Th2Cd3Sn3 (Pmmm, No. 47)
functional: r²SCAN
imaginary part of the dielectric constant due to interband transitions at 3 eV: 9.6
imaginary part of the dielectric constant due to interband transitions at 5 eV: 9.5

LaCu2GeP (P4/nmm, No. 129)
functional: r²SCAN
imaginary part of the dielectric constant due to interband transitions at 3 eV: 15
imaginary part of the dielectric constant due to interband transitions at 5 eV: 8.5

La5P4F (I4, No. 79)
functional: r2SCAN+rVV10
imaginary part of the dielectric constant due to interband transitions at 0.5 eV: 25
imaginary part of the dielectric constant due to interband transitions at 0.75 eV: 7.4
imaginary part of the dielectric constant due to interband transitions at 1 eV: 3.6
imaginary part of the dielectric constant due to interband transitions at 1.25 eV: 1.7
imaginary part of the dielectric constant due to interband transitions at 1.5 eV: 1.2
imaginary part of the dielectric constant due to interband transitions at 2 eV: 3.5

Rh2Cu2Zn3 (R-3m, No. 166)
functional: r²SCAN
imaginary part of the dielectric constant due to interband transitions at 3 eV: 9.8
imaginary part of the dielectric constant due to interband transitions at 5 eV: 7.2